Fe5Pd in P-3m1, double counting: fixed, bands: pbesol, kelvin: 600 | PBEsol+DMFT at 600 K with a fixed double counting | percentage of magnetic-ion-derived states at the poorer edge of the DMFT gap E_g, reported as 0 if E_g is zero or set by a wide band: 0.00 % | DMFT average long-lived local moment per Fe atom: 2.20 Bohr magnetons
BiAc3K4O8 in R-3m, No. 166 | r2SCAN shifted to the HSE06 gap | photon energy at which the direct absorption coefficient reaches 1 μm⁻¹: 4.57 eV | calculated offset of the absorption onset above the band gap: 0.14 eV | photon energy at which the direct absorption coefficient reaches 10 μm⁻¹: 4.57 eV | coefficient of direct absorption for 589 nm light: 0.00 per μm | limiting efficiency of a 0.5-micrometre-thick solar cell based on the direct absorption spectrum: 0.0 %
PtRhNiTi in Pmmm, No. 47 | r²SCAN | DOS at the Fermi level (SOC included): 0.36 per eV per atom | atomization energy per atom with SOC: 5.66 eV atom⁻¹
Rh2ZrSn in I4/mmm | r²SCAN | CIELAB lightness L*: 78 | a* (CIELAB colour): -3 | b* (CIELAB color): 0.00 | CIELAB chroma: 3
Mg2CdZnO4 in I-42m | r²SCAN | E_f: -2.1 eV atom⁻¹
InCa2 in Pnma, No. 62, (010)-oriented surface, 5.3 Å film | rev-vdW-DF2 | E_vac − E_F: 2.9 eV
Zn3GaAlSe6 in R3, Mg on Ga's site, in the growth that favours it most | r2SCAN with HSE06 band edges (remark: further charges may be stable) | formation energy for E_F in the middle of the band gap: 0.02 eV
NiFeSb in P-62m, No. 189 | BEEF-vdW (remark: not the ground state) | E_f: 0.1 eV atom⁻¹
ordered ScTe0.75Se0.25 in Cmmm, No. 65 | r²SCAN | per-atom electron population of the occupied Sc(3d) states: 2.0 | scandium 3d band centre (filled states only, Fermi level at zero): -2.77 eV | per-atom electron population of the occupied Te(5s) states: 1.7 | tellurium 5s band centre (filled states only, Fermi level at zero): -12.73 eV | per-atom electron population of the occupied Te(5p) states: 4.7 | tellurium 5p band centre (filled states only, Fermi level at zero): -4.35 eV
GaAlAsSb in R3m, +3% shear strain between [11-20] and [0001] | PBEsol | strain energy E_s: 2.121 meV atom⁻¹ | shear stress: 0.882 GPa
PdNa2O2 in Immm, No. 71, V_O, in the growth that favours it most | r2SCAN with HSE06 band edges | formation energy for E_F in the middle of the band gap: 1.15 eV
LaCu5Au7 in Imm2 | r²SCAN | average QTAIM charge of La: 1.75 e | average QTAIM charge of Cu: 0.23 e | average QTAIM charge of Au: -0.41 e
C8H20N6NiS2 in P-1, No. 2 | r2SCAN+rVV10 | G-modulus: 5.9 GPa | elastic modulus: 15.8 GPa | Poisson's ratio (μ): 0.33 | mass density: 1.66 g cm⁻³ | bulk modulus under hydrostatic loading: 14.4 GPa | Ranganathan–Ostoja-Starzewski anisotropy index: 11
BiLaO2Te in I4mm, No. 107, conduction-band electrons | HSE06 + spin-orbit coupling | largest ratio of power factor to scattering time at room temperature: 8.9 ×10¹⁰ W/(m K² s) | largest ratio of power factor to scattering time at 600 K: 22 ×10¹⁰ W/(m K² s) | largest ratio of power factor to scattering time at 900 K: 33 ×10¹⁰ W/(m K² s)
IrAgCu3 in Cm, +1.2% biaxial strain in the (001) plane | HSE12s | V/N: 14 Å^3/atom
ordered Na0.5Li0.5Ca2SbO in P4/mmm, No. 123 | HSE06 | calculated lowest direct bandgap: 1.18 eV